Simulation summary

PuAs (Fm-3m, cubic) / r2SCAN / unit cell volume (8 atoms): 205.8 Å³ / volume per atom: 25.72 Å³
Y6TeSe5 (C2/m, monoclinic) / r²SCAN+rVV10 / unit cell volume: 589.4 Å³ / number of atoms in the cell: 24 / volume per atom: 24.56 Å³
Ni3Sn4 (C2/m) / SevenNet-0 (machine-learned potential) / unit cell volume: 256.2 Å³ / number of formula units Z: 2 / volume per atom: 18.30 Å³
GeS2 (I-42d, tetragonal) / r2SCAN / unit cell volume: 291.4 Å³ / number of formula units Z: 4
half-Heusler TiCoSb (F-43m, cubic) / PET-OMat-S (machine-learned potential) / unit cell volume (Z = 4): 204.5 Å³
MnP-type NiSi / LDA / unit cell volume (8 atoms): 92.75 Å³
Hf3ZrMoWN6 (R3, rhombohedral) / PBEsol / unit cell volume (hexagonal axes, 36 atoms): 400.9 Å³ / volume per atom: 11.14 Å³
Ti2ZnN (P-3m1) / revTPSS / unit cell volume (8 atoms): 102.8 Å³ / volume per atom: 12.85 Å³
Zn2HgBiI3 (Pm) / r2SCAN / unit cell volume (7 atoms): 268.2 Å³ / volume per atom: 38.31 Å³
UWC2 (Pnma, orthorhombic) / r2SCAN / unit cell volume (16 atoms): 203.2 Å³
Zr2CoN (Cmcm, orthorhombic) / r2SCAN / unit cell volume (16 atoms): 230.4 Å³ / volume per atom: 14.40 Å³
SrAg2InF8 (P-1, triclinic) / r2SCAN / unit cell volume: 170.4 Å³ / number of atoms in the cell: 12